DFT results

According to HSE, Cu₃Fe₂(SeO₃)₆ in P2₁/c, no. 14 has a sizes of the largest moments within atomic spheres (Fe) of 4.05 μB and a sizes of the largest moments within atomic spheres (Cu) of 0.77 μB.

At the r2SCAN+rVV10 level, Tl₂PbPuCl₈ in P2/m, no. 10 shows a mean electron effective mass of 40.00 m_e.

At the r²SCAN level, BiMg₂IrO₈ in Cmmm, no. 65 (T = 300 K) shows a lattice thermal conductivity (a) of 10 W/(m K), a lattice thermal conductivity (b) of 8.8 W/(m K) and a lattice thermal conductivity (c) of 19 W/(m K).

According to r²SCAN, Y₂RuZn₂ in C2/m, no. 12 has a permittivity at 633 nm (ε1) of -4.5 and a permittivity at 633 nm (ε2) of 19.